Computed values

According to the Bethe-Salpeter equation (on r2SCAN's bands, from G0W0's gap), Ba4YBi2TaO12 (space group R3) has a calculated optical gap (first bright exciton, based on the G₀W₀ band gap) of 2.44 eV.

According to HSE06+SOC, electron transport in magnesium mercury telluride MgHgTe2 (space group No. 122) has a highest power factor normalised by the relaxation time at 900 K with a Seebeck coefficient of magnitude no less than 100 microvolts per K of 6.6 ×10¹⁰ W/(m K² s).

According to DFT-r2SCAN, intermetallic RhPtZnIn (space group No. 216) has a Pt–Zn nearest-neighbor distance of 2.72 Å and a Rh–In nearest-neighbor distance of 2.72 Å.

At the DFT-r2SCAN level, intermetallic Ta2Ni3Al (space group No. 194) shows an electronic DOS in a window of about ±0.4 eV centered on the Fermi energy of 1.122 states/eV per atom.

At the DFT-r2SCAN level, a neutral O vacancy (site 3 of 3) in Sc5NO5 (space group No. 12) (33-atom supercell, elemental reference states) shows an energy of formation of 7.02 eV.

According to DFT-r2SCAN, Ti3Ta3Pt2 (space group R32) has a Re(ε) at 633 nm of -7.2 and an optical dielectric constant (imaginary part, 633 nm) of 37.

According to DFT-r2SCAN, intermetallic Ba3Sr3Ag2Au (space group No. 189) has a magnetisation μ0M of 0.040 T and a spin polarization of the density of states at the Fermi level of -10 %.

According to DFT-r2SCAN, intermetallic Fe3Pd4 (space group No. 12) has a stiffness matrix element C46 of -7.7 GPa.